According to r2SCAN+SOC, electrons in Hg5SeS4 (P3m1) (remark: The undoped crystal's own electrons and holes change the coefficient by 10 μV/K or more up to 10¹⁹ per cm³ at 300 K, up to 10¹⁹ at 600 K and up to 10¹⁹ at 900 K, and the second set's often at heavier doping and lower temperature too. Those values hang on the gap, and on giving electrons and holes the same relaxation time. r2SCAN can close a real gap) has a Seebeck coefficient at 300 K (doping 1e+18 per cm³) of -107 μV/K, a Seebeck coefficient at 300 K (doping 1e+19 per cm³) of -91 μV/K and a Seebeck coefficient at 300 K (doping 1e+20 per cm³) of -21 μV/K.
At the r2SCAN+SOC level, electrons in Y2S3 (Pnma) (remark: The undoped crystal's own electrons and holes change the coefficient by 10 μV/K or more up to 10¹⁸ per cm³ at 900 K, and the second set's often at heavier doping and lower temperature too. Those values hang on the gap, and on giving electrons and holes the same relaxation time. r2SCAN usually makes a gap too narrow. HSE06 gives these bands a gap of 1.44 eV) shows a Seebeck coefficient at 300 K (doping 1e+18 per cm³) of -399 μV/K, a Seebeck coefficient at 300 K (doping 1e+19 per cm³) of -209 μV/K and a Seebeck coefficient at 300 K (doping 1e+20 per cm³) of -67 μV/K.
At the HSE06 level, electrons in DyAl3(BO3)4 (R32) shows a Seebeck coefficient at 300 K (doping 1e+18 per cm³) of -679 μV/K, a Seebeck coefficient at 300 K (doping 1e+19 per cm³) of -481 μV/K, a Seebeck coefficient at 300 K (doping 1e+20 per cm³) of -286 μV/K and a Seebeck coefficient at 300 K (doping 1e+21 per cm³) of -109 μV/K.
At the HSE06+SOC level, electrons in CaLa2Ta2N6 (I4/mmm) shows a Seebeck coefficient at 300 K (doping 1e+18 per cm³) of -407 μV/K, a Seebeck coefficient at 300 K (doping 1e+19 per cm³) of -215 μV/K, a Seebeck coefficient at 300 K (doping 1e+20 per cm³) of -80 μV/K and a Seebeck coefficient at 300 K (doping 1e+21 per cm³) of -29 μV/K.